Calculations on tetragonal La$_{2}$PdZn$_{3}$Al$_{4}$ (space group P$\bar{4}$m2) with r²SCAN yield a colour CIELAB (L*) of 80, a colour CIELAB (a*) of 0.00, a colour CIELAB (b*) of 3 and a colour CIELAB (C*) of 3.
Calculations on ZnP3O9 (space group Cc) with r²SCAN yield a rms displacement along one axis at 0 K (Zn) of 0.045 Å, a rms displacement along one axis at 0 K (P) of 0.045 Å and a rms displacement along one axis at 0 K (O) of 0.064 Å.
With r2SCAN+rVV10, we obtain for amorphous silicon calcium magnesium oxide (Ca/(Si+Ca+Mg) = 0.36, Mg/(Si+Ca+Mg) = 0.09) (remark: a learned potential made the glass; this method failed its lab check; its conductivities tend to be low) a Allen-Feldman thermal conductivity (100 K) of 0.454 W/(m K), a Allen-Feldman thermal conductivity (150 K) of 0.613 W/(m K), a Allen-Feldman thermal conductivity (200 K) of 0.714 W/(m K), a Allen-Feldman thermal conductivity (250 K) of 0.782 W/(m K), a Allen-Feldman thermal conductivity (400 K) of 0.896 W/(m K) and a Allen-Feldman thermal conductivity (500 K) of 0.936 W/(m K).
With HSE, we obtain for triclinic Li$_{4}$FeO$_{4}$ (space group P$\bar{1}$) a sizes of the largest moments within atomic spheres (Fe) of 3.06 μB and a sizes of the largest moments within atomic spheres (O) of 0.17 μB.
With r2SCAN with HSE06 band edges, we obtain for nitrogen incorporated on the oxygen sublattice (NO) in baghdadite (Ca$_{3}$ZrSi$_{2}$O$_{9}$) (4e site at (0.38, 0.61, 0.73), most favorable growth conditions for the defect) a formation energy with Fermi level at valence band top (charge +1) of 1.05 eV, a formation energy with Fermi level at valence band top (charge 0) of 2.19 eV and a formation energy with Fermi level at valence band top (charge -1) of 4.40 eV.
Calculations on MgO (space group P3m1) with GGA-PBEsol yield an onset of strong absorption (10 per μm) of 4.268 eV, a reflectance at 589 nm of 8.186 %, a refractive index at 589 nm of 1.802, an extinction coefficient at 589 nm of 0.000, a refractive index at 193 nm of 2.009 and an extinction coefficient at 193 nm of 0.399. In experiments on MgO (Fm-3m), the refractive index is 1.74 (at 589 nm).
Calculations on trigonal HgCd$_{3}$S$_{2}$Te$_{2}$ (space group P3m1) with HSEsol yield a mean electron mass of 0.09 m_e.
With r2SCAN+rVV10, we obtain for F-43m InAs(111)A on P-3c1 Mg4Ta2O9(0001) a work of separation of 0.853 J/m², a shortest distance across of 2.42 Å and an interface dipole of 1.66 eV.
With r2SCAN with HSE06 band edges, we obtain for Hf$_{5}$Si$_{3}$/Si(111), with Ba segregation (remark: this method failed its lab check) an electron barrier of 0.57 eV and a hole barrier of 0.55 eV.
Calculations on hexagonal Hf$_{5}$CuSn$_{3}$ (space group P6$_{3}$/mcm) with r²SCAN yield a unscreened plasma energy of free electrons of 2.88 eV, a least unscreened plasma energy over polarisations of 2.14 eV, a lowest plasmon of 16.20 eV, a sunlight absorbed by an opaque piece of 48 %, a daylight through a 10 nm film of 27 % and a width of hyperbolic range of 0.00 eV.
Calculations on hexagonal Li$_{2}$ZnC$_{6}$As (space group P$\bar{6}$m2) with r²SCAN yield a calculated band gap of 0.00 eV.
Calculations on Sn (space group Fm-3m) with r²SCAN yield an energy of formation of 0.25 eV/atom. Experiment gives Sn (grey, Fd-3m) a formation enthalpy of -2.1 kJ/mol (298 K).